{"formula": "SrCuScTe2Se", "sg": "Cmcm, No. 63", "xc": "r²SCAN", "unit cell volume [Å³]": 624.0, "number of formula units Z": 4}
{"formula": "Ca3Re2CoO9", "sg": "Cmcm, No. 63", "xc": "PBE+U", "unit-cell volume (60 atoms) [Å³]": 747.0, "volume per atom [Å³]": 12.45}
{"formula": "Pb", "sg": "Fm-3m", "xc": "GGA-PBE", "volume of the unit cell [Å³]": 128.8, "number of atoms in the cell": 4}
{"formula": "K6Yb3P5S20", "sg": "C2/c", "xc": "revPBE+D3", "remark": "it relaxed far from the starting structure", "cell volume (Z = 8) [Å³]": 7309, "volume per atom [Å³]": 26.87}
{"formula": "Tutton salt Rb2Mn(SO4)2·6H2O", "xc": "r2SCAN+U", "cell volume V [Å³]": 697.5, "number of atoms in the cell": 62}
{"formula": "ferric oxide", "sg": "Pnnm, No. 58", "xc": "r2SCAN+U", "cell volume [Å³]": 242.6, "number of formula units Z": 4, "volume per atom [Å³]": 12.13}
{"formula": "Nb3VMo4", "sg": "P4/mmm, No. 123", "xc": "GGA-PBEsol", "volume of the conventional unit cell (Z = 1) [Å³]": 126.0}
{"formula": "Nb2GeAs3", "sg": "P-4m2", "xc": "GGA-PBEsol", "unit-cell volume (Z = 1) [Å³]": 101.7, "volume per atom [Å³]": 16.96}
{"formula": "Y8V7SiO32", "sg": "I-4, No. 82", "xc": "B3LYP", "unit cell volume [Å³]": 1154, "number of formula units Z": 2, "volume per atom [Å³]": 12.02}
{"formula": "Ta3RuC2", "sg": "P63/mmc, No. 194", "xc": "GGA-PBEsol", "volume of the conventional unit cell (Z = 2) [Å³]": 152.5}
{"formula": "cuprite (cuprous oxide)", "xc": "rev-vdW-DF2", "volume of the conventional unit cell [Å³]": 78.31, "number of atoms in the cell": 6}
{"formula": "Na4FeO5", "sg": "P4/n, No. 85", "xc": "r2SCAN+U", "volume of the conventional unit cell (Z = 2) [Å³]": 241.0, "volume per atom [Å³]": 12.05}
{"formula": "KNiRu2As3", "sg": "Immm, No. 71", "xc": "r2SCAN+rVV10", "unit cell volume [Å³]": 611.8, "number of formula units Z": 4, "volume per atom [Å³]": 21.85}
{"formula": "AsPTe3", "sg": "Cm, No. 8", "xc": "LDA", "unit cell volume (Z = 4) [Å³]": 533.8}
{"formula": "Ba5Bi2AsO", "sg": "Cmc21", "xc": "r2SCAN+rVV10", "unit-cell volume [Å³]": 1421, "number of atoms in the cell": 36}
{"formula": "Li2Cu3AlO6", "sg": "C2/m, No. 12", "xc": "r²SCAN", "conventional cell volume [Å³]": 217.4, "number of atoms in the cell": 24}
{"formula": "FePtPd2", "sg": "P3m1", "xc": "GGA-PBEsol", "unit cell volume (Z = 1) [Å³]": 56.16}
{"formula": "AlB3N2Sb2", "sg": "Pmm2, No. 25", "xc": "rev-vdW-DF2", "unit cell volume [Å³]": 120.3, "number of formula units Z": 1, "volume per atom [Å³]": 15.04}
{"formula": "calcium chromite", "sg": "Fd-3m, No. 227", "xc": "rigid-ion Morse (force field)", "unit cell volume (Z = 8) [Å³]": 681.1, "volume per atom [Å³]": 12.16}
{"formula": "Sb9Te4", "sg": "R-3m", "xc": "optB88-vdW", "conventional cell volume (hexagonal axes) [Å³]": 1267, "number of atoms in the cell": 39}
{"formula": "ZrInSn", "sg": "Cmcm", "xc": "HSE", "unit cell volume [Å³]": 270.3, "number of atoms in the cell": 12}
{"formula": "MgRh3Al2", "sg": "P4/mmm, No. 123", "xc": "r²SCAN", "volume of the unit cell (Z = 1) [Å³]": 81.96}
{"formula": "Ta6GeBi", "sg": "P4/nmm, No. 129", "xc": "r²SCAN", "volume of the unit cell [Å³]": 310.2, "number of formula units Z": 2}
{"formula": "HfTaC2", "sg": "R-3m", "xc": "GGA-PBE", "unit cell volume (hexagonal axes) [Å³]": 142.4, "number of formula units Z": 3}